Simulation summary

[SevenNet-0 (machine-learned potential)] Sr2ZnCdO2Te2 (Cm): volume of the conventional unit cell (16 atoms) = 415.8 Å³
[r2SCAN+SOC] trigonal BaNi2As2 (No. 164): volume of the conventional unit cell = 102.7 Å³, number of atoms in the cell = 5, volume per atom = 20.55 Å³
[PBEsol] cubic Sr2ZrSnO6 (No. 225): volume of the conventional unit cell (40 atoms) = 550.0 Å³
[r²SCAN] Sr3Mg6In5 (Immm): volume of the conventional unit cell = 766.4 Å³, number of atoms in the cell = 28, volume per atom = 27.37 Å³
[PBE] hexagonal ordered PdSe0.5Te0.5 (No. 187): volume of the conventional unit cell (4 atoms) = 81.75 Å³
[PET-OMat-S (machine-learned potential)] rhombohedral Ag5NI2 (No. 166): volume of the conventional unit cell (hexagonal axes, Z = 3) = 558.2 Å³
[HSE06] monoclinic Zn3TeS2 (No. 9): volume of the conventional unit cell (24 atoms) = 544.1 Å³
[r2SCAN+D3(BJ)] orthorhombic CaMgAu2Al (No. 22): volume of the conventional unit cell = 414.5 Å³, number of atoms in the cell = 20
[r2SCAN+rVV10] cubic CsAg3ZrSe4 (No. 215): volume of the conventional unit cell = 291.0 Å³, number of atoms in the cell = 9
[rev-vdW-DF2] trigonal PtWSe4 (No. 149): volume of the conventional unit cell = 1599 Å³, number of formula units Z = 12, volume per atom = 22.21 Å³
[PBE] orthorhombic PbB4O7 (No. 31): volume of the conventional unit cell = 211.7 Å³, number of atoms in the cell = 24
[LAK] rhombohedral Nb2CSb (No. 166): volume of the conventional unit cell (hexagonal axes) = 203.1 Å³, number of formula units Z = 3, volume per atom = 16.92 Å³
[r2SCAN+rVV10] hexagonal SrAuSb (No. 194): volume of the conventional unit cell (Z = 2) = 166.1 Å³, volume per atom = 27.68 Å³
[rev-vdW-DF2] tetragonal PdN2F14 (No. 87): volume of the conventional unit cell = 444.8 Å³, number of atoms in the cell = 34, volume per atom = 13.08 Å³
[r²SCAN] tetragonal V4Rh5Cu (No. 123): volume of the conventional unit cell (Z = 1) = 133.9 Å³
[PET-OMat-S (machine-learned potential)] BaLa2Zn2 (Cmmm): volume of the conventional unit cell (10 atoms) = 337.0 Å³
[r2SCAN-L] monoclinic AgAlSO5 (No. 15): volume of the conventional unit cell (Z = 4) = 356.5 Å³
[vdW-DF3-opt2] cubic SrB6 (No. 221): volume of the conventional unit cell (7 atoms) = 72.80 Å³, volume per atom = 10.40 Å³
[r²SCAN] monoclinic Sr2TiSnO6 (No. 12): volume of the conventional unit cell = 251.6 Å³, number of atoms in the cell = 20, volume per atom = 12.58 Å³
[RPBE] trigonal LaScO3 (No. 156): volume of the conventional unit cell (5 atoms) = 73.27 Å³
[r²SCAN] trigonal ZrNb3Mn6Si2 (No. 156): volume of the conventional unit cell (12 atoms) = 172.0 Å³
[LDA] tetragonal MnAlGe (No. 107): volume of the conventional unit cell = 73.43 Å³, number of formula units Z = 2, volume per atom = 12.24 Å³
[TM] trigonal KCdBiBr6 (No. 149): volume of the conventional unit cell (9 atoms) = 315.5 Å³, volume per atom = 35.05 Å³
[PBEsol] tetragonal BaCdCuAs2 (No. 119): volume of the conventional unit cell (Z = 2) = 224.4 Å³, volume per atom = 22.44 Å³